Simulation summary

Crystal & Symmetry & Case & Functional & Result \\
\hline
rhombohedral Ba$_{2}$BiTaO$_{6}$ & - & Re dopant on a Ta site (Re$_{\mathrm{Ta}}$), 1/4 substitution & MN15 & computed occupied-unoccupied gap 3.673 eV; net μ$_{spin}$ per cell 2 μ_B; maximum local spin moment 1.718 μ_B \\
Mg4AgAu15 & P4/mmm & - & r2SCAN meta-GGA & silver 4d occupation number per atom 9.9; normalized first moment of the occupied Ag 4d projected density of states about E$_{F}$ -4.60 eV; gold 5d occupation number per atom 9.8; normalized first moment of the occupied Au 5d projected density of states about E$_{F}$ -4.75 eV \\
actinium sulfide AcS$_{2}$ & P2$_{1}$/c & - & r2SCAN+rVV10 & electric field gradient V$_{zz}$ at Ac -14.6 ×10²¹ V/m²; η of the EFG at Ac 0.81 \\
Zn$_{2}$MoO$_{4}$(SeO$_{3}$) & P2$_{1}$ & geometry: r2SCAN & G0W0@r2SCAN & computed minimum vertical gap between the valence and conduction bands 6.22 eV \\
P63/mmc WSe2(0001) on P-4m2 Si3Ge(110) [diamond structure (100)] & - & - & r2SCAN+rVV10 & work of separation 0.32 J/m²; shortest interfacial contact distance 2.79 Å; interface dipole potential step ΔV -0.61 eV \\
BaAuSn & P-6m2 & - & r2SCAN meta-GGA & computed bandgap energy 0.00 eV \\
Y4MgSe5 & I4/m & - & r2SCAN meta-GGA & shear modulus 36.7 GPa; elastic modulus 95.3 GPa; lateral contraction ratio ν 0.30; density 5.51 g cm⁻³; hydrostatic bulk modulus 78.8 GPa; universal anisotropic index 1.8 \\
calcium carbide CaC$_{2}$ & I4/mmm & - & HSE06 hybrid DFT & computed minimum vertical gap between the valence and conduction bands 3.76 eV \\